DFT results

Q: What does r2SCAN give for BaSiO3 (R-3m)?
A: The hole eff. mass (ab plane) is 2.1 mₑ and the effective hole mass along the crystallographic c axis is 2.5 mₑ.

Q: What does r2SCAN give for orthorhombic B20Na3 (#65)?
A: The per-axis rms displacement of Na atoms from equilibrium at 0 K is 0.070 Å and the per-axis rms displacement of B atoms from equilibrium at 0 K is 0.054 Å.

Task: estimate the r2SCAN result for the tetragonal AlMn2Si (213) surface (#139).
Answer: workfunction 4.34 eV

Task: estimate the r2SCAN result for Nb14MoSn (P4/mmm).
Answer: ε2 at 3 eV excluding the intraband (Drude) term 19 and ε2 at 5 eV excluding the intraband (Drude) term 16

Q: What does r²SCAN+rVV10 give for NbSe3 (P21/m)?
A: The exfoliation energy is 26.93 meV/Å^2 and the exfoliation energy E_exf (dispersion term omitted) is 7.4 meV/Å^2.

Task: estimate the r2SCAN result for BaCaPtGa (Amm2).
Answer: maximum ρλ over the transport axes 45.0 ×10⁻¹⁶ Ω m²

Q: What does r²SCAN+rVV10 give for monoclinic AsBr4Ra4 (#12)?
A: The dNN(Ra–As) is 3.29 Å and the dNN(Ra–Br) is 3.37 Å.

Q: What does MS-B86bl give for tetragonal CaHfN2 (#122)?
A: The formation enthalpy is -1.31 eV atom⁻¹.